With r²SCAN, we obtain for NaSnN [P63mc, hexagonal] a unit cell volume (6 atoms) of 104.5 Å³.

With r²SCAN, we obtain for B2 LuPd a unit cell volume (2 atoms) of 40.28 Å³.

Calculations on BaAg2S2 [P-3m1, trigonal] with r2SCAN+rVV10 yield a unit cell volume (Z = 1) of 118.2 Å³.

Calculations on K2RbBiCl6 [Fm-3m, cubic] with GGA-PBE yield a unit cell volume of 1562 Å³ and a number of atoms in the cell of 40.